Simulation summary

Crystal, Symmetry, System, Theory, Remark, Result
MoCrNiRu, Pmmm, -, r2SCAN meta-GGA, -, G-modulus 120 GPa; Young's modulus 309 GPa; Poisson's ratio 0.28; ρ_calc 9.89 g cm⁻³; K 232 GPa; Ranganathan–Ostoja-Starzewski anisotropy index 1.1
RbAs2F7, P1, -, r2SCAN meta-GGA, -, mean Bader basin volume V_Bader of Rb 26.1 Å³; mean Bader basin volume V_Bader of As 17.1 Å³; mean Bader basin volume V_Bader of F 16.1 Å³
NiSnTe, Pmn21, -, r2SCAN meta-GGA, -, n(Ni 3d) per atom summed over filled states 8.9; occupied Ni 3d band centre relative to E_F -2.32 eV; n(Sn 5s) per atom summed over filled states 1.6; occupied Sn 5s band centre relative to E_F -7.20 eV; n(Sn 5p) per atom summed over filled states 2.5; occupied Sn 5p band centre relative to E_F -3.24 eV
TiTa8Nb2, C2/m, -, r2SCAN meta-GGA, -, Ti spin moment magnitude (with SOC) 0.57 Bohr magnetons
Ba5Er2Al2ZrO13, P63/mmc, "(0001)-oriented surface, outermost layer BaO, subsurface Al, from the bulk band edges", r2SCAN meta-GGA, 4f levels left out, CBM depth below vacuum 2.2 eV
La2Pt4Zn3Sn, P-4m2, -, r2SCAN meta-GGA, -, volume per atom 20 Å3/atom
Ni6SnSi, P4/mmm, -, r2SCAN meta-GGA, -, mean Bader basin volume V_Bader of Ni 11.1 Å³; mean Bader basin volume V_Bader of Sn 14.5 Å³; mean Bader basin volume V_Bader of Si 10.9 Å³
MgB2O4, C2/c, -, r2SCAN meta-GGA, -, stiffness coefficient c46 -42.4 GPa